First-principles data

| compound | space group | method | result |
|---|---|---|---|
| BGd₃O₉W | P6₃, No. 173 | DFT (r2SCAN) | conventional cell volume (28 atoms) 343.0 Å³ |
| Ba₃S₇Ti₂ | I4/mmm, No. 139 | DFT (r2SCAN) | conventional cell volume (Z = 2) 583.0 Å³; volume per atom 24.29 Å³ |
| CuPuSe₄Sr | P2₁/m, No. 11 | DFT (r2SCAN) | conventional cell volume (Z = 2) 343.0 Å³ |
| cesium hydrogen sulfide (CsHS) | P2₁/m, No. 11 | DFT (r2SCAN) | conventional cell volume 186.9 Å³; number of atoms in the cell 6 |
| barium copper sulfur fluoride (BaCuSF) | P4/nmm, No. 129 | DFT-PBE | conventional cell volume 154.7 Å³; number of atoms in the cell 8 |
| NbNi₂Zn | Pmmn, No. 59 | DFT (r2SCAN) | conventional cell volume 103.3 Å³; number of atoms in the cell 8 |
| RbCeSe4 | P4/nbm | DFT (r2SCAN) | conventional cell volume (Z = 2) 359.8 Å³ |
| As₂In₅Sb₃ | R3m, No. 160 | hybrid DFT (HSE06) | conventional cell volume (hexagonal axes) 972.5 Å³; number of formula units Z 3 |
| Ba₂La₆S₅Te₃ | Imm2, No. 44 | SevenNet-l3i5 (machine-learned potential) | conventional cell volume 982.4 Å³; number of formula units Z 2 |
| Lu4P2O3 | P-6m2 | SevenNet-0+D3(BJ) (machine-learned potential) | conventional cell volume (9 atoms) 150.8 Å³ |
| CdHgSSe | R3m, No. 160 | PET-OMat-S (machine-learned potential) | conventional cell volume (hexagonal axes) 341.2 Å³; number of formula units Z 3 |
| Sr4CdS5 | I4/mmm | r2SCANh | conventional cell volume 522.9 Å³; number of atoms in the cell 20; volume per atom 26.15 Å³ |
| H₄Mg₂Ru | Cmcm, No. 63 | DFT (r2SCAN) | conventional cell volume (28 atoms) 279.2 Å³ |
| α-CsReO4 | I41/amd | MACE-MPA-0 (machine-learned potential) | conventional cell volume 577.6 Å³; number of atoms in the cell 24 |
| B₃CZr₄ | P2/m, No. 10 | DFT (r2SCAN) | conventional cell volume (Z = 1) 114.4 Å³ |
| Ag₃NPd | Pm3̄m, No. 221 | DFT (LDA) | conventional cell volume (Z = 1) 71.47 Å³ |
| Ag₄Pd₂Sn | Cmmm, No. 65 | r2SCAN+rVV10 | conventional cell volume 468.7 Å³; number of formula units Z 4; volume per atom 16.74 Å³ |
| Ge₉Sn | Imm2, No. 44 | GFN1-xTB (tight binding) | conventional cell volume 499.7 Å³; number of formula units Z 2 |
| GeZrO4 | P-4m2 | PBE+U | conventional cell volume 66.16 Å³; number of formula units Z 1 |
| ClHOSr | P6₃mc, No. 186 | DFT (r2SCAN) | conventional cell volume (8 atoms) 148.5 Å³ |
| KNa₂O₃V | Pnma, No. 62 | PBE+U | conventional cell volume 443.8 Å³; number of atoms in the cell 28 |
| Li₃Zn | Fm3̄m, No. 225 | WC | conventional cell volume (16 atoms) 259.7 Å³ |
| AlInSb₂ | Pmc2₁, No. 26 | r2SCAN+rVV10 | conventional cell volume 253.9 Å³; number of formula units Z 2; volume per atom 31.74 Å³ |
| Ba₄Zn | I4/mmm, No. 139 | PET-OMAD-S (machine-learned potential) | conventional cell volume (Z = 2) 469.9 Å³ |
| wurtzite zinc telluride | - | DFT-PBEsol | conventional cell volume (4 atoms) 111.0 Å³ |
| BiOSbSr₄ | I4mm, No. 107 | DFT (r2SCAN) | conventional cell volume 439.1 Å³; number of atoms in the cell 14; volume per atom 31.37 Å³ |
| ClLaO₂Pb | I4mm, No. 107 | DFT (r2SCAN) | conventional cell volume 210.7 Å³; number of atoms in the cell 10 |
| Ru2Ge | Pnma | DFT-PBEsol | conventional cell volume (Z = 4) 162.9 Å³ |
| O₄SnTi | R3̄m, No. 166 | CHGNet 0.3.0 (machine-learned potential) | conventional cell volume (hexagonal axes) 187.2 Å³; number of atoms in the cell 18; volume per atom 10.40 Å³ |
| Al₃PtSi₂Zr₃ | P6̄2m, No. 189 | HSE12s+SOC | conventional cell volume (Z = 1) 151.7 Å³ |
| aluminum orthovanadate (AlVO₄) | P1̄, No. 2 | DFT (r2SCAN) | conventional cell volume (36 atoms) 424.4 Å³; volume per atom 11.79 Å³ |
| Pu(OH)2Br | P21/m | r2SCAN+U | conventional cell volume 162.4 Å³; number of formula units Z 2; volume per atom 13.53 Å³ |